Task: estimate the r2SCAN result for TaNb₂Pd₃ in P4/mmm.
Answer: unit cell volume 96.59 Å³ and number of formula units Z 1

Task: estimate the PBE+D3 result for (POBr₃)₂(Br₂) in P-1.
Answer: unit cell volume (Z = 1) 380.4 Å³ and volume per atom 31.70 Å³

Task: estimate the PBE result for defect chalcopyrite cadmium gallium telluride in I-4.
Answer: unit cell volume 471.3 Å³ and number of atoms in the cell 14

Q: What does PBE give for Eu(OH)₂·H₂O in Pmc2₁?
A: The unit cell volume (16 atoms) is 154.4 Å³ and the volume per atom is 9.650 Å³.

Q: What does r²SCAN+rVV10 give for CaLa₂Se₃ in Immm?
A: The unit cell volume is 328.1 Å³ and the number of formula units Z is 2.

Q: What does SevenNet-l3i5 (machine-learned potential) give for Sc₄PtPd₂Zn in C2/m?
A: The unit cell volume (16 atoms) is 293.6 Å³.

Task: estimate the MACE-MPA-0 (machine-learned potential) result for Ca₄O₂TeSe in Amm2.
Answer: unit cell volume 367.9 Å³ and number of atoms in the cell 16

Task: estimate the r²SCAN+rVV10 result for YMnTe₄ in P4/nmm.
Answer: unit cell volume 368.2 Å³ and number of formula units Z 2

Q: What does PBEsol give for NbGa in Cmcm?
A: The unit cell volume (8 atoms) is 129.3 Å³.

Task: estimate the PET-MAD-S 1.6 (machine-learned potential) result for YPTe in P2₁/m.
Answer: unit cell volume (6 atoms) 147.0 Å³

Q: What does SevenNet-l3i5 (machine-learned potential) give for vanadium(II) sulfide (VS) in Pnma?
A: The unit cell volume is 108.9 Å³ and the number of atoms in the cell is 8.

Task: estimate the r²SCAN+rVV10 result for Ga₂TeS₂ in I4₁md.
Answer: unit cell volume (20 atoms) 507.0 Å³

Task: estimate the HSE06 result for SrScAu₂Ga₂ in P-3m1.
Answer: unit cell volume (6 atoms) 131.1 Å³ and volume per atom 21.85 Å³

Task: estimate the HSE06 result for CuAu₂TaTe₄ in P-42m.
Answer: unit cell volume (8 atoms) 240.2 Å³

Q: What does r2SCAN give for Cs4RbKP2 in P-62m?
A: The unit cell volume is 1033 Å³ and the number of formula units Z is 3.

Task: estimate the LDA result for ZrHf₂S₂Se₄ in P3m1.
Answer: unit cell volume 203.0 Å³ and number of atoms in the cell 9

Task: estimate the PET-OMat-S (machine-learned potential) result for K₄NiP₂ in R-3m (remark: not the ground state).
Answer: unit cell volume (hexagonal axes, Z = 3) 703.2 Å³

Task: estimate the PBEsol result for Mg6SSe5 in Cm.
Answer: unit cell volume 612.0 Å³ and number of atoms in the cell 24

Q: What does r2SCAN give for YMgSi in P-62m?
A: The unit cell volume (9 atoms) is 194.4 Å³ and the volume per atom is 21.60 Å³.

Q: What does r2SCAN give for Sc4InSbN2 in P-6m2?
A: The unit cell volume (8 atoms) is 136.1 Å³.

Task: estimate the PET-OMat-S (machine-learned potential) result for CsZnInP₂ in C2/m.
Answer: unit cell volume 583.2 Å³, number of formula units Z 4 and volume per atom 29.16 Å³

Task: estimate the PBEsol result for iron thiochromite (FeCr₂S₄) in C2/m.
Answer: unit cell volume 180.5 Å³, number of atoms in the cell 14 and volume per atom 12.90 Å³

Q: What does r2SCAN give for Sr₂[B(OH)₄](PO₄) in I-4?
A: The unit cell volume is 330.9 Å³ and the number of formula units Z is 2.

Task: estimate the r2SCAN result for wurtzite cadmium(II) sulfide in P6₃mc.
Answer: unit cell volume (4 atoms) 101.6 Å³